DFT results

Calculations on Hf3VZn8 (space group R3m) with DFT-r2SCAN yield a DOS at EF with SOC of 0.33 per eV per atom and an E_coh with spin-orbit coupling of 3.13 eV per atom.
With B3LYP, we obtain for Fe2B2O5 (space group P-1) a cell volume per atom of 10 A^3/atom.
Calculations on the (111) surface of Cu2BeSnTe4 (space group I-42m) with DFT-r2SCAN yield a surface energy γ of 0.4 J m⁻².
Calculations on AgPd3Te6 (space group R3) with r2SCAN+rVV10 yield an Ag-site Vzz of 3.71 ×10²¹ V/m² and an EFG asymmetry parameter η at the Ag site of 0.00.
Calculations on orthorhombic ErPdGa (space group Pnma) with DFT-r2SCAN yield an ε2^inter(0.5 eV) of 75, an ε2^inter(0.75 eV) of 61, an ε2^inter(1 eV) of 36, an ε2^inter(1.25 eV) of 26, an ε2^inter(1.5 eV) of 20 and an ε2^inter(2 eV) of 14.
Calculations on C15H8Cl4N2O (space group P-1) with r2SCAN+rVV10 yield a mean net atomic charge of C from Bader analysis of 0.24 e, a mean net atomic charge of H from Bader analysis of 0.15 e, a mean net atomic charge of O from Bader analysis of -1.23 e, a mean net atomic charge of N from Bader analysis of -1.32 e and a mean net atomic charge of Cl from Bader analysis of -0.23 e.
Calculations on C9H18B10 (space group P-1) with r2SCAN+rVV10 yield a cell volume per atom of 9 A^3/atom.
Calculations on the Sb_Se defect (next to 2 Bi, 1 La and 3 Li) in monoclinic Li₂LaBiSe₄ (space group P2/m) (1 out of 16) with PET-OMat-S (machine-learned potential) yield a substitution energy E_sub of 2.1 eV.
Calculations on Ta on Mo's site in α-MoO3 (space group Pnma) (in equilibrium with the phases into which the crystal would decompose) with r2SCAN+rVV10 with HSE06 band edges (remark: further charges may be stable) yield a formation energy (EF = Eg/2) of 2.01 eV.
Calculations on tetragonal YTi₂InC (space group P4/mmm) with DFT-PBEsol (remark: without LO-TO splitting) yield a highest optical phonon frequency at Γ of 604 1/cm.
With DFT-r2SCAN, we obtain for PdCu5Ga2 (space group Pbam) a volume-specific absorption cross-section σ_abs/V of a small sphere in H₂O (400–700 nm) of 24 μm²/μm³ and a volume-specific absorption cross-section σ_abs/V of a small sphere in H₂O (700–1350 nm) of 2.9 μm²/μm³.
With r2SCAN+rVV10, we obtain for C14H10ClN3S2 (space group P21) an elastic tensor component C44 of 5.8 GPa, an elastic tensor component C55 of 5.2 GPa, an elastic tensor component C66 of 10.2 GPa, an elastic tensor component C15 of -0.4 GPa, an elastic tensor component C25 of -0.8 GPa and an elastic tensor component C35 of 2.5 GPa.
Calculations on orthorhombic HfTi₂As (space group Cmcm) with DFT-r2SCAN yield a d ln M/d ln V of 10.3 and a K of 139 GPa.
Calculations on rhombohedral Li₂Au₄AlSn (space group R3̄m) with DFT-r2SCAN yield a plasma frequency of 7.15 eV, a root-mean-square Fermi velocity of 11.3 ×10⁵ m/s, a product of electrical resistivity ρ and carrier mean free path λ of 11.2 ×10⁻¹⁶ Ω m², a minimum plasma energy ħω_p of 6.96 eV, a largest principal value of ωp of 7.24 eV and an electrical resistivity times electron mean free path (ρ·λ) for transport along the best axis of 10.9 ×10⁻¹⁶ Ω m².
With DFT-HSE06, we obtain for the (001) surface plane of tetragonal Ag₂HgSiTe₄ (space group I4̄2m) (terminated by a half layer of Ag, with 2 Te beneath, from the bulk band edges) a surface ionisation energy of 5.0 eV.
With r2SCAN+rVV10, we obtain for monoclinic Cs₃ScNp₂Se₆ (space group C2/m) a me* along b of 0.35 m0, a me* at 3° from a of 0.36 m0 and an electron m* at 3° relative to the a–b plane normal of 0.71 m0.
Calculations on electron carriers in monoclinic C₅H₄Cl₂Cu₃N₃ (space group P2₁/m) with r2SCAN with spin–orbit coupling (remark: The undoped crystal's own electrons and holes change the coefficient by 10 μV/K or more up to 10¹⁸ per cm³ at 600 K and up to 10¹⁹ at 900 K, and the second set's often at heavier doping and lower temperature too. Those values hang on the gap, and on giving electrons and holes the same relaxation time. r2SCAN usually makes a gap too narrow. HSE06 gives these bands a gap of 2.11 eV) yield a Seebeck coefficient at room temperature and a carrier concentration of 1e+18 cm⁻³ of -638 uV/K, a Seebeck coefficient at room temperature and a carrier concentration of 1e+19 cm⁻³ of -440 uV/K, a Seebeck coefficient at room temperature and a carrier concentration of 1e+20 cm⁻³ of -245 uV/K and a Seebeck coefficient at room temperature and a carrier concentration of 1e+21 cm⁻³ of -73 uV/K.
With r2SCAN+rVV10, we obtain for tetragonal Mg₂GeSe₄ (space group I4̄2m) (at 600 kelvin) a cutoff frequency for 50% of the phonon heat transport in 100 nm grains of 43 1/cm and a cutoff frequency for 90% of the phonon heat transport in 100 nm grains of 130 1/cm.
Calculations on tetragonal hafnium diantimonide (HfSb₂) (space group P4/nmm) with DFT-r2SCAN yield an E_f of -0.4 eV per atom.
With DFT-HSE06, we obtain for the Cd_Ga–Mn_Ga complex in wurtzite gallium nitride (space group P6₃mc) a binding energy for Fermi level at the valence band maximum (isolated defects minus complex) of 0.70 eV, a binding energy for Fermi level in the middle of the gap (isolated defects minus complex) of 0.33 eV, a binding energy for Fermi level at the conduction band minimum (isolated defects minus complex) of -0.48 eV and a binding energy for neutral defects (isolated defects minus complex) of 1.15 eV.
Calculations on Rb2NiCl6 (space group Fm-3m) with r2SCAN+U+rVV10 shifted to the HSE06 gap yield a direct contribution to the absorption coefficient at 589 nm of 0.15 per μm and a theoretical maximum power conversion efficiency of a 0.5 μm thick solar cell from direct absorption of 12.8 %.
With DFT-r2SCAN, we obtain for tetragonal YCo₉Si₂ (space group I4₁/amd) (remark: metallic, and in good metals electrons carry most of the heat) a B/G of 2.71, a speed of longitudinal sound waves of 5.66 km s⁻¹, a shear wave velocity of 2.81 km s⁻¹, a vm of 3.16 km s⁻¹, a characteristic Debye temperature Θ of 408 K and a κ_min of 1.2 W/m·K.
With r2SCAN+rVV10, we obtain for α-V₃S(110) covered by cubic ZrN(100) a work per unit area to separate the interface into two free surfaces of 3.73 J m⁻², a minimum interfacial distance of 2.04 Å and a work function of ZrN minus that of V₃S of -1.47 eV.
With r2SCAN+rVV10, we obtain for monoclinic ZnPtCl₆ (space group C2) a conduction-band effective mass of 2.60 m0.